At the DFT-PBEsol level, BaCu2P2 (P4/nmm) (-1.5% biaxial strain in the (001) plane) (remark: doubtful) shows an energy relative to the unstrained cell of 3.743 meV/atom.

According to PET-MAD-S 1.6 (machine-learned potential), beta-FeSi₂ ((100) in-plane biaxial strain of -3%) has an energy relative to the unstrained cell of 32.36 meV/atom and a mean in-plane stress, positive in tension of -15.95 GPa.

At the r2SCAN+D3(BJ) level, Hf3PtSe8 (P-3m1) (+1.6% biaxial strain in the (0001) plane, other dimensions held) shows an energy relative to the unstrained cell of 6.158 meV/atom and a mean in-plane stress, positive in tension of 2.462 GPa.

According to rVV10, ZrSe₂I₂ (C2/m) ((001) plane strained biaxially by +2%, remaining dimensions unchanged) has an energy relative to the unstrained cell of 5.548 meV/atom and a mean in-plane stress, positive in tension of 1.296 GPa.

According to optB88-vdW, GaBPAs (R3m) ((0001) in-plane biaxial strain of +2.4%) has an energy relative to the unstrained cell of 12.76 meV/atom and a mean in-plane stress, positive in tension of 4.571 GPa.

At the DFT-PBEsol level, MgZnHfTiN₄ (P2/m) ((001) in-plane biaxial strain of +1.2%) shows an energy relative to the unstrained cell of 4.165 meV/atom and a mean in-plane stress, positive in tension of 5.253 GPa.

At the PET-OMat-S (machine-learned potential) level, zinc-blende ZnSe (uniaxially strained by +3% along [001]) shows an energy relative to the unstrained cell of 3.440 meV/atom and a uniaxial stress, positive in tension of 1.564 GPa.

According to DFT-r2SCAN, titanite-type CaGe₂O₅ (C2/c) (uniaxially strained by -2% along [010]) has an energy relative to the unstrained cell of 3.748 meV/atom and a uniaxial stress, positive in tension of -5.266 GPa.